With r²SCAN+rVV10, we obtain for PuCdSb2 (P4/nmm) a conventional cell volume (Z = 2) of 205.4 Å³.